DFT (r2SCAN) predicts that CaTi4S8 (C2/m) has a formation energy of -1.71 eV/atom.
r²SCAN+D3(BJ)-ATM gives the I1 K1 O6 Pt1(11-20) surface (P312) (10.4 Å film) a surface ionization energy of 6.55 eV.
DFT (r2SCAN) gives Mg1 Nb1 Rh1 Zn1 (F-43m) a states at the Fermi level of 0.12 per eV per atom.
DFT (r2SCAN) gives BaZr4(AsO4)6 (R-3) a static dielectric constant of 12.3.
DFT-PBEsol gives Ni1 Ru1 Sc2 (Fm-3m) (remark: without LO-TO splitting) a highest zone-center phonon frequency of 272 cm-1.
PET-OMAD-S (machine-learned potential) gives Cu2 La1 P2 Sr1 (P-3m1) an elastic constant C44 of 51.69 GPa, a Poisson's ratio (Hill average) of 0.242, a longitudinal speed of sound in a polycrystal of 5.002 km/s, a transverse speed of sound in a polycrystal of 2.918 km/s and an elastic Debye temperature of 356.7 K.
DFT (r2SCAN) gives Ca1 Ge1 Sn2 (P4/mmm) a formation energy of -0.27 eV/atom.
DFT (r2SCAN) predicts that F6 Na2 Sb1 Tl1 (R3) has a hole mass (in the ab plane) of 7.7 m_e and a hole mass (along c) of 22 m_e.
r²SCAN with HSE06 band edges predicts that the point defect Y_Ga in Ga2 O9 Y4 (P21/c) (site 4e at 0.09 0.67 0.39, in the growth that favours it most) has a formation energy with Fermi level at valence band top (charge +3) of -1.70 eV, a formation energy with Fermi level at valence band top (charge +1) of -0.29 eV, a formation energy with Fermi level at valence band top (charge 0) of 0.93 eV, a formation energy with Fermi level at valence band top (charge -1) of 5.83 eV and a formation energy with Fermi level at valence band top (charge -2) of 9.80 eV.
DFT (r2SCAN) predicts that the Al3 Fe4 Ga1(010) surface (Pmmm) has a surface energy of 1.81 J/m2.
r²SCAN+rVV10 gives Tl2Se (P-3m1) a volume of 31.5 Å³/atom.
DFT-PBEsol predicts that Cu24 Li5 Pt1 Zr6 (P-4m2) has a formation energy of -0.16 eV/atom.
DFT (r2SCAN) predicts that scheelite-type barium molybdate (I41/a) (at 600 K) has a cubic forces at classical thermal displacements percent of harmonic of 21, a four phonon percent of heat carrying phonons scattering of 23 and a tunnelling percent of conductivity of 25.
r²SCAN+rVV10 predicts that As4 Cd1 Mg1 Si2 (I-4) has a formation energy of -0.30 eV/atom.
DFT (r2SCAN) gives Ba2 N3 U1 (Cmme) a largest atomic moment of 0.31 μB, a magnetisation of 0.00 T and a lead of parallel spins over the best other order of -1 meV per magnetic atom.
DFT (r2SCAN) predicts that ScPt5P (P4/mmm) has a nearest neighbours (Pt–P) of 2.45 Å and a nearest neighbours (Sc–Pt) of 2.80 Å.
DFT (r2SCAN) predicts that Hf2Co7 (Fmmm) has an electrons per atom (filled shells, Hf 5d) of 3.3, a band centre from the Fermi level (filled shells, Hf 5d) of -2.84 eV, an electrons per atom (filled shells, Co 3d) of 7.8 and a band centre from the Fermi level (filled shells, Co 3d) of -2.71 eV.
DFT (r2SCAN) gives Ga1 Nb2 Ti1 (P4/mmm) (remark: elastically unstable) a density of 7.51 g/cm³.
r²SCAN + SOC predicts that Ge1 Se3 Te1 Zr1 (Cmc21) has a valence spin splitting of 120 meV, a valence spin splitting coefficient α of 1.3 eV Å and a conduction spin splitting of 0.00 meV.
DFT (LDA) predicts that As3 B1 In3 Sb1 (Amm2) has a bulk modulus of 65 GPa.
DFT (r2SCAN) gives Ti2Ge3Si (Pmma) a plasma energy of 3.0 eV, a root mean square Fermi speed of 0.46 ×10⁶ m/s, a states of both spins at Fermi level of 0.25 per eV per atom, an electron phonon coupling lambda of 0.19, a transport electron phonon coupling of 0.20 and a phonon energy below which half of the transport coupling lies of 30 meV.
DFT (r2SCAN) gives Ca1 O12 P3 Sb1 Ti1 (R3c) a quadrupole coupling size (Ti) of 4.54 MHz, a highest NQR line (Ti) of 0.973 MHz, a field gradient Vzz (Sb) of -40.1 ×10²¹ V/m², a field gradient's asymmetry (Sb) of 0.00, a quadrupole coupling size (Sb) of 527 MHz and a highest NQR line (Sb) of 158 MHz.
DFT (r2SCAN) gives Pd3TeS2 (R32) a density of states within about 0.4 eV of the Fermi level of 0.553 states/eV per atom.
vdW-DF2 gives Au1 Cl1 Cs2 (R-3m) a lowest optical phonon at the zone centre (negative if imaginary) of 48.27 cm⁻¹.